Simulation summary

Formula, Symmetry, Functional, Result
AuLiZn2, Fm-3m, PET-OMAD-S (machine-learned potential), conventional cell volume 228.4 Å³; number of atoms in the cell 16
monoclinic PtSe4, "P21/c, no. 14", r2SCAN+D4, volume of the unit cell (Z = 2) 229.6 Å³; volume per atom 22.96 Å³
SrCuO2, Cmmm, GAM, volume of the unit cell 113.3 Å³; number of atoms in the cell 8
orthorhombic RuSi, "Pnma, no. 62", r²SCAN, volume of the unit cell (Z = 4) 107.6 Å³
K2Bi2SnS6, P-31m, LDA, unit cell volume 289.8 Å³; number of formula units Z 1
monoclinic C6LaRh3Y2, "C2, no. 5", SevenNet-l3i5 (machine-learned potential), volume of the conventional unit cell 338.7 Å³; number of formula units Z 2
rhombohedral Cs4Sb2Zn, "R-3m, no. 166", PBEsol+SOC, "volume of the conventional unit cell (hexagonal axes, 21 atoms) 1062 Å³"
cubic AlO6ScSr2, "Fm-3m, no. 225", LDA, volume of the unit cell 466.6 Å³; number of formula units Z 4
tetragonal AuHf4Ir, "P4/mmm, no. 123", mBEEF, unit-cell volume 113.4 Å³; number of atoms in the cell 6
orthorhombic HgO4S, "Pmn21, no. 31", PBE+D3(BJ), cell volume 157.9 Å³; number of atoms in the cell 12
tetragonal Fe3Pt, "P4/mmm, no. 123", PBEsol, volume of the conventional unit cell (4 atoms) 49.47 Å³
Ca3Al3Ge2NbO14, P321, PBEsol, unit cell volume (23 atoms) 278.4 Å³
tetragonal MgPtZr2, "P4mm, no. 99", r²SCAN, cell volume V (Z = 1) 80.68 Å³
orthorhombic La2NiSe, "Cmcm, no. 63", r2SCAN+rVV10, unit cell volume (Z = 4) 413.3 Å³
AgCNTe, Cm, r²SCAN, unit cell volume 235.9 Å³; number of formula units Z 2; volume per atom 29.49 Å³
tetragonal GaMnV, "I4mm, no. 107", MACE-MPA-0 (machine-learned potential), cell volume (Z = 2) 77.76 Å³
tetragonal BeTe2Zn, "P-4m2, no. 115", HSE06+D3, volume of the conventional unit cell (4 atoms) 97.12 Å³
Se, Cmme, LDA, unit cell volume 212.2 Å³; number of atoms in the cell 8; volume per atom 26.53 Å³
K3TiCl7, Cm, r2SCAN+rVV10, unit cell volume (22 atoms) 624.1 Å³
monoclinic Co14LiO32RuSr8, "Pm, no. 6", r2SCAN+U, unit-cell volume 626.1 Å³; number of formula units Z 1; volume per atom 11.18 Å³
B1 BrNa, -, PET-OMAD-S (machine-learned potential), volume of the unit cell 208.9 Å³; number of atoms in the cell 8
rhombohedral Ir3Pt, "R-3m, no. 166", r²SCAN, "unit cell volume (hexagonal axes, 12 atoms) 173.8 Å³; volume per atom 14.48 Å³"
trigonal Ba2CaS3, "P-3m1, no. 164", PBEsol, volume of the conventional unit cell 170.5 Å³; number of atoms in the cell 6
monoclinic Au3F2H4Na3, "Cm, no. 8", PBEsol, volume of the conventional unit cell 355.2 Å³; number of atoms in the cell 24